Q: What does r²SCAN+rVV10 give for C17H10ClF4N3 [P-1]?
A: The per-atom electron population of the occupied C(2p) states is 2.6, the band center ε_2p − E_VBM of occupied C states is -5.17 eV, the per-atom electron population of the occupied H(1s) states is 0.7, the band center ε_1s − E_VBM of occupied H states is -5.47 eV, the per-atom electron population of the occupied N(2p) states is 3.5 and the band center ε_2p − E_VBM of occupied N states is -4.22 eV.

Task: estimate the rVV10 result for SnZnS2 [P63mc].
Answer: hole effective mass (harmonic mean over directions) 0.585 m₀, GH 16.08 GPa, VRH-averaged elastic modulus E 42.58 GPa, elastic stiffness coefficient c11 75.71 GPa and elastic stiffness coefficient c12 35.68 GPa

Q: What does r2SCAN meta-GGA give for the random-alloy phase of Sr1.1Ba1.9V2O8 [R-3m, #166]?
A: The ΔE_mix is 8.7 meV/atom, the interaction parameter of mixing Ω_mix is 0.163 eV per shared site, the density is 4.92 g cm⁻³ and the relative excess volume V^E/V_Vegard is 0.4 %.

Task: estimate the r²SCAN + spin-orbit coupling result for NH4BeCl3 [P1, #1].
Answer: valence-band spin-splitting energy 1 meV and spin-orbit-induced spin splitting in the conduction band 0.00 meV